Simulation summary

## V4CrSi3 [I4/mcm]
r2SCAN results
resistivity times mean free path along worst axis: 30.7 ×10⁻¹⁶ Ω m²

## ilmenite-type manganese metastannate
r2SCAN+U results
energy above hull: 1 meV/atom
density: 6.08 g/cm³
formation energy with spin-orbit coupling: -1.976 eV/atom

## V₂RbCsN₄ [F4̄3m], [110] axis strained uniaxially by +2%
PBEsol results
lowest optical phonon at the zone centre (negative if imaginary): 19.06 cm⁻¹

## PtGe2 [Pnnm]
r2SCAN+rVV10 results
energy of formation: -0.3 eV per atom

## CrSrSi₄O₁₀ [P4/ncc], at a temperature of 300 K
r2SCAN+U results
median speed (heat carriers): 2.2 km/s

## glassy O₀.₅₇₁₄In₀.₁₄₂₉Ga₀.₁₄₂₉Zn₀.₁₄₂₉, La on the In site
HSE06 results
remark: this method failed its lab check; a learned potential made the glass; the carrier often lies away from the defect
standard deviation over sites of the transition level above valence band (+1/0): 0.18 eV

## murdochite-type Ni6MnO8 [Fm-3m]
r2SCAN+U and HSE06 results
highest polar longitudinal frequency: 651 cm-1

## SnNi₅Se₂ [I4/mmm], 2D sheet, 2 layers thick
HSE06 results
calculated band gap: 0.0 eV

## Ni₃La₄Sb₈ [Fmm2], Pb on the Sb site (site 3 of 3), site fraction 1/16
PBEsol results
substitution energy: 1.1 eV

## hafnium disulfide (HfS₂) [Fd3̄m], Nb on the Hf site
r2SCAN with HSE06 band edges results
emission width at 300 K (hole capture at charge 0): 0.33 eV

## Nb₃As (100) [P4₂/n], top layer Nb, then Nb and NbAs
r2SCAN results
work function: 3.6 eV

## SiO2 [I-42d]
HSE06 results
calculated band gap: 7.7 eV
lab value: SiO2 (phase not stated): band gap 8.8 eV (approximate value)

## ErO₂H₂Br [P2₁/m]
r2SCAN+rVV10 results
hole density of states mass: 2.6 m_e
effective density of valence states at 300 K: 1e+20 per cm³
distance to the next valence band: 0.02 eV

## Ga₄Co [I4/mmm]
r2SCAN results
volume: 16 Å³ per atom

## Pt₃Fe₂W [P4/mmm]
r2SCAN results
nearest neighbours (Fe–Pt): 2.68 Å
nearest neighbours (W–W): 2.73 Å

## Mo₂N(001) [I4₁/amd]/Rh₂P(100) [Fm3̄m]
r2SCAN+rVV10 results
work of separation: 4.07 J/m²
shortest distance across: 2.14 Å
contact potential: -0.92 eV

## IrRuBaO₆ [P312]
r2SCAN results
elastic constant (C11): 208 GPa
elastic constant (C12): 128 GPa
elastic constant (C13): 56.1 GPa
elastic constant (C33): 96.0 GPa
elastic constant (C44): 32.5 GPa
elastic constant (C15): -14.0 GPa

## C₆H₁₀O₂S [Pnma]
HSE06 results
calculated least direct gap: 5.88 eV
calculated band gap with spin-orbit coupling: 5.85 eV

## Sc₂Sr₂O₅ [C2/m]
r2SCAN results
highest polar longitudinal frequency: 719 cm-1

## LiI(110) [Fm3̄m] covered by Nb₅Si₃(110) [I4/mcm]
r2SCAN+rVV10 with HSE06 band edges results
remark: this method failed a lab check: a barrier's change between two metals on one substrate
electron barrier: 1.49 eV
hole barrier: 3.47 eV

## UScK₂Se₄ [P2/m]
r2SCAN+rVV10 results
net moment: 0.0 μB per atom

## SnRuGd [P4/nmm]
r2SCAN results
density: 9.00 g/cm³
energy above competing phases: -28 meV/atom
cohesive energy: 5.11 eV/atom
states at Fermi level: 0.63 per eV per atom

## Pt₄RhBa₂Sb₃ [P4̄m2]
r2SCAN results
mean field temperature: 424 K
Curie Weiss temperature: 422 K

## AlBiF₆ (112̄0) [R3̄], top layer F, then 2 F, from the bulk band edges
r2SCAN results
surface ionization energy: 9.1 eV

## orthorhombic strontium zirconate [Pnma], Nb on the Zr site
DD-RSH-CAM results
zero phonon line (hole capture at charge 0): 4.86 eV
relaxation energy (hole capture at charge 0): 1.11 eV
mean phonon energy (hole capture at charge 0): 87 meV
lower bound on the Huang Rhys factor (hole capture at charge 0): 12.7
classical barrier to nonradiative capture (hole capture at charge 0): 3.16 eV
emission peak if radiative (hole capture at charge 0): 3.75 eV

## TaTiC₂ [R3̄m]
r2SCAN results
density: 9.86 g/cm³
energy above competing phases: 10 meV/atom
cohesive energy: 7.86 eV/atom
states at Fermi level: 0.28 per eV per atom

## SnAgLa₃S₇ (112̄0) [P6₃], top layer a half layer of Ag₂Sn₂S₂, then 2 S, from the bulk band edges
r2SCAN results
surface electron affinity: 3.4 eV

## MgKAs [P4/nmm]
optB86b-vdW results
volume: 26 Å³ per atom

## Ag₂CaSi₂ [I4/mmm]
PBEsol results
resistivity from phonons at 300 K (in the basal plane): 9.884 μΩ cm
resistivity from phonons at 300 K (along c): 6.306 μΩ cm
electron-phonon coupling constant λ: 0.226
electrons' mean free path at 300 K: 18.07 nm

## Sc2HfRh3Si3 [Amm2]
r2SCAN results
states at the Fermi level: 0.47 per eV per atom

## Cs2TiClBr5 [I4mm]
LDA results
remark: doubtful
mean electron mass: 1.96 electron masses

## Mo₄Zr [I4/m]
r2SCAN results
mean Bader basin volume (Zr): 13.7 Å³
mean Bader basin volume (Mo): 17.4 Å³